- kawazulite (Bi₂Te₂Se), electrons: r2SCAN+SOC (remark: The undoped crystal's own electrons and holes change the coefficient by 10 μV/K or more up to 10¹⁸ per cm³ at 300 K, up to 10¹⁹ at 600 K and up to 10²⁰ at 900 K, and the second set's often at heavier doping and lower temperature too. Those values hang on the gap, and on giving electrons and holes the same relaxation time. r2SCAN usually makes a gap too narrow. HSE06 gives these bands a gap of 0.27 eV) highest power factor over relaxation time (300 K) 5.0 ×10¹⁰ W/(m K² s), highest power factor over relaxation time (600 K) 15 ×10¹⁰ W/(m K² s), highest power factor over relaxation time (900 K) 30 ×10¹⁰ W/(m K² s)
- BaCl₂·2H₂O (P2₁/c), holes: r2SCAN+SOC (remark: The holes are so heavy that they may hop rather than move in bands, which the calculation assumes) highest power factor over relaxation time (300 K) 4.6 ×10¹⁰ W/(m K² s), highest power factor over relaxation time (600 K) 6.2 ×10¹⁰ W/(m K² s), highest power factor over relaxation time (900 K) 6.6 ×10¹⁰ W/(m K² s)